Simulation summary

When KPuSnF₆ (No. 143) is calculated with r2SCAN meta-GGA, the E_f is -3.31 eV per atom.
We ran DFT (PBEsol) on the (101̄6) surface of VNi₂Be (No. 194) (no spin) and found that its specific surface energy is 2.83 J/m2.
When SnSi7 (Pmm2) is calculated with PBEsol on HSE06 bands with spin–orbit coupling, the isotropic average of the electron mobility at T = 300 K is 1192 cm²/Vs and the Tr(μh)/3 at T = 300 K is 472.2 cm²/Vs.
We ran r2SCAN+rVV10 on Co₃PdTe₈ (No. 12) and found that its mass per unit volume is 7.79 g/cm³, its energy above the lowest-energy combination of other phases is 18 meV per atom, its cohesive energy Ec is 3.47 eV per atom and its Fermi-level density of states is 0.39 per eV per atom.
When mobile holes (h⁺) in Mg₂Si₂AsP₃ (No. 5) is calculated with HSE06 with spin–orbit coupling, the thermoelectric power (TEP) at 600 K with doping of 1e+18 per cubic centimetre is 623 μV/K, the thermoelectric power (TEP) at 600 K with doping of 1e+19 per cubic centimetre is 430 μV/K, the thermoelectric power (TEP) at 600 K with doping of 1e+20 per cubic centimetre is 266 μV/K and the thermoelectric power (TEP) at 600 K with doping of 1e+21 per cubic centimetre is 137 μV/K.
We ran r2SCAN meta-GGA on Sc₃CoAg (No. 69) and found that its Sc 3d partial density of states at the Fermi level per eV per Sc atom is 0.69, its Co 3d partial density of states at the Fermi level per eV per Co atom is 0.22 and its Ag 4d partial density of states at the Fermi level per eV per Ag atom is 0.059.
We ran r2SCAN with spin–orbit coupling on electrons in MgPd2PtO6 (Cmmm) (remark: The undoped crystal's own electrons and holes change the coefficient by 10 μV/K or more up to 10²⁰ per cm³ at 300 K, up to 10²¹ at 600 K and up to 10²¹ at 900 K, and the second set's often at heavier doping and lower temperature too. Those values, of which some even have their sign reversed, hang on the gap, and on giving electrons and holes the same relaxation time. r2SCAN usually makes a gap too narrow. HSE06 gives these bands a gap of 0.32 eV) and found that its maximum PF/τ at 300 K is 10 ×10¹⁰ W/(m K² s), its maximum PF/τ at 600 K is 14 ×10¹⁰ W/(m K² s) and its maximum PF/τ at 900 K is 2.2 ×10¹⁰ W/(m K² s).
We ran r2SCAN+rVV10 on Y₂OCl₃ (No. 12) and found that its E_f is -2.98 eV per atom.
We ran r2SCAN+rVV10 on K₂ZrSnSe₄ (No. 10) and found that its B/G is 1.54, its speed of sound (longitudinal) is 4.09 km/s, its transverse elastic wave velocity vt is 2.42 km/s, its average elastic wave velocity vm is 2.68 km/s, its Debye temp. is 263 K and its glass limit of κ_lat is 0.54 W/(m·K).
We ran r2SCAN meta-GGA on Na₂UGeO₆ (No. 84) and found that its mean Bader atomic volume of sodium is 8.9 Å3, its mean Bader atomic volume of uranium is 14.7 Å3, its mean Bader atomic volume of germanium is 8.0 Å3 and its mean Bader atomic volume of oxygen is 16.6 Å3.
We ran PBEsol+U on ErZrCo2 (Fm-3m) (remark: doubtful: the run may have ended in a false, metastable or unconverged electronic or spin state) and found that its electronic DOS in a window of about ±0.2 eV centered on the Fermi energy is 3.005 states/eV per atom, its Fermi velocity averaged over the Fermi surface is 1.012 10⁵ m/s, its spin polarization near the Fermi level is -75.74 % and its largest atomic spin magnetic moment is 2.815 Bohr magnetons.
We ran r2SCAN with spin–orbit coupling on n-type conduction in BeGeP₂ (No. 122) (remark: The undoped crystal's own electrons and holes change the coefficient by 10 μV/K or more up to 10¹⁸ per cm³ at 900 K, and the second set's often at heavier doping and lower temperature too. Those values hang on the gap, and on giving electrons and holes the same relaxation time. r2SCAN usually makes a gap too narrow. HSE06 gives these bands a gap of 1.58 eV) and found that its maximum PF/τ at 300 K is 6.4 ×10¹⁰ W/(m K² s), its maximum PF/τ at 600 K is 26 ×10¹⁰ W/(m K² s) and its maximum PF/τ at 900 K is 58 ×10¹⁰ W/(m K² s).
We ran r2SCAN with spin–orbit coupling on MgReF₆ (No. 148) and found that its spin magnetization μ₀M is 0.33 T.
We ran r2SCAN+U with spin-orbit coupling on MnPoO3 (Pnma) and found that its canting angle is 1.70 deg and its net canted moment per magnetic ion is 0.142 Bohr magnetons.
When H at an interstitial site (Hᵢ) in Ba₂GeO₄ (No. 14) is calculated with r2SCAN with HSE06 band edges, the (1+/1-) thermodynamic transition level above the valence band edge is 4.03 eV and the (1+/1-) thermodynamic transition level below the conduction band edge is 1.79 eV.
When HfTi₂N₂ (No. 71) is calculated with PET-OMAD-S (machine-learned potential) (remark: without LO-TO splitting), the highest phonon wavenumber at q = 0 (without LO–TO splitting) is 612 1/cm.
We ran r2SCAN meta-GGA on Zn substituting for Al (site 2 of 3) in In2Al3P5 (Cm) (1 in 9) and found that its calculated widest gap in the density of states around EF is 1.871 eV and its calculated HOMO-LUMO energy gap ΔEHL is 0.000 eV.
When SrIn₂O₄ (No. 62) (on the r2SCAN structure) is calculated with r2SCANh, the calculated minimum direct band gap is 3.43 eV. In the lab, SrIn2O4 (Pnma) shows a band gap of 3.6 eV (tunnel structure).
We ran r2SCAN meta-GGA on YHfZrPt₂AuSb₄ (No. 24) and found that its shear modulus of elasticity is 46 GPa and its elastic modulus is 123 GPa.
When the vacancy-Ga pair (Vac_Zn–Ga_Zn) in wurtzite ZnO (No. 186) is calculated with HSE06 hybrid DFT, the (1+/0) thermodynamic transition level above the valence band edge is 0.42 eV, the (1+/0) thermodynamic transition level below the conduction band edge is 2.11 eV, the (0/1-) thermodynamic transition level above the valence band edge is 0.78 eV and the (0/1-) thermodynamic transition level below the conduction band edge is 1.75 eV.
When Lu₂BiSc(BO₃)₄ (No. 1) is calculated with HSE06 hybrid DFT, the calculated minimum direct band gap is 5.48 eV and the calculated electronic band gap Eg with SOC included is 4.54 eV.
When C7H5N3O2 (P-1) is calculated with r2SCAN+rVV10, the mean Bader charge on carbon atoms is 0.28 e, the mean Bader charge on hydrogen atoms is 0.21 e, the mean Bader charge on oxygen atoms is -1.24 e and the mean Bader charge on nitrogen atoms is -0.17 e.
When AgGeTe₂ (No. 31) is calculated with HSE06 hybrid DFT, the calculated electronic band gap Eg with SOC included is 0.00 eV.
When Cs₂NaLi₃As₂ (No. 6) is calculated with r2SCAN+rVV10 shifted to the HSE06 gap, the calculated absorption onset energy minus bandgap is 0.48 eV, the direct-transition absorption onset at α = 10 × 10⁴ cm⁻¹ is 2.32 eV, the α at 589 nm (direct transitions only) is 5.7 per μm and the theoretical maximum power conversion efficiency of a 0.5 μm thick solar cell from direct absorption is 23.3 %.